Computed values

r²SCAN predicts that GaCuGeS4 (I-4) has a unit cell volume of 282.1 Å³ and a number of atoms in the cell of 14.
PET-OMAD-S (machine-learned potential) predicts that ZrHfB4 (P6/mmm) has a unit cell volume (6 atoms) of 59.52 Å³.
PBEsol gives TaNb4VC3 (P3m1) a unit cell volume of 119.6 Å³ and a number of atoms in the cell of 9.
r²SCAN predicts that Sc2Zr4GeSe12 (C2/m) has a unit cell volume (Z = 2) of 994.1 Å³.
SevenNet-l3i5 (machine-learned potential) gives ZrHf3O8 (P-43m) a unit cell volume (12 atoms) of 134.2 Å³.
BEEF-vdW predicts that CsPH (P1) has a unit cell volume (6 atoms) of 206.9 Å³.
r²SCAN predicts that NiMoTi (I4mm) has a unit cell volume of 83.63 Å³ and a number of atoms in the cell of 6.
SevenNet-l3i5 (machine-learned potential) gives rubidium hexafluorobromate (R-3m) a unit cell volume (hexagonal axes, 24 atoms) of 404.0 Å³ and a volume per atom of 16.83 Å³.
HSEsol predicts that Mg14Cd6Zn14TeSe35 (Cm) has a unit cell volume (140 atoms) of 3497 Å³.
vdW-DF-cx gives Ba5B3O9F (Pnma) a unit cell volume (72 atoms) of 1141 Å³.
r2SCAN+rVV10 gives Ag4GeSb3Te8 (R-3m) a unit cell volume (hexagonal axes) of 1298 Å³ and a number of formula units Z of 3.
r2SCAN+U gives MoBi2O6 (I-42m) a unit cell volume of 281.5 Å³ and a number of atoms in the cell of 18.
r2SCAN+U gives Ru2MnBa3O9 (P-3m1) a unit cell volume (15 atoms) of 199.3 Å³.
HSE06 gives Ag2PdLiZr8 (I4/mmm) a unit cell volume of 500.5 Å³ and a number of formula units Z of 2.
PBEsol gives InAl3Sb4 (I-42m) a unit cell volume (16 atoms) of 488.5 Å³.
HISS+SOC gives CdCu2GeS2Se2 (Fmm2) a unit cell volume (Z = 4) of 684.8 Å³ and a volume per atom of 21.40 Å³.